First-principles data

formula	space group	case	method	remark	result
Au4 Bi4 Cu1	I-42m, tetragonal	pressure: 6 GPa	rev-vdW-DF2	-	near-Fermi-level density of states (DOS, window half-width ≈ 0.2 eV) 0.452 states/eV per atom
O15 Sr1 V10	Cmce, orthorhombic	-	HSE06	-	computed minimum direct band gap 1.84 eV
As1 H4 Sb3 Sr4	Cm, monoclinic	-	ωB97X	doubtful: it includes the strain energy of another functional's geometry	mixing enthalpy with respect to P21/m SrAsH and P21/m SrSbH 10.46 meV per atom
La2 N1 P1	P4/nmm, tetragonal	-	SevenNet-0 (machine-learned potential)	-	lowest optical phonon frequency at Γ (imaginary shown as negative) 18.24 cm⁻¹